Task: estimate the LDA result for a cadmium substitutional (Cd_Ag) (site 2 of 2) in 4H-Ag (1 out of 36) (remark: doubtful: it includes the strain energy of another functional's geometry).
Answer: energy of substitution -0.3 eV

Task: estimate the GGA-PBEsol result for iodine replacing tellurium (I_Te) (site 1 of 2) in ordered ZnSe0.4Te0.6 (F222) (1 out of 9) (remark: doubtful: it includes the strain energy of another functional's geometry).
Answer: energy of substitution 1.0 eV

Task: estimate the AM05 result for germanium replacing arsenic (Ge_As) (site 2 of 5) in In5GaPAs5 (P3m1) (1 out of 15) (remark: doubtful: it includes the strain energy of another functional's geometry).
Answer: energy of substitution 1.2 eV

Task: estimate the rev-vdW-DF2 result for antimony replacing selenium (Sb_Se) (site 3 of 3) in NbWSe3Te (P3m1) (-1% biaxial strain in the (0001) plane, 1/12 doping).
Answer: energy of substitution 1.9 eV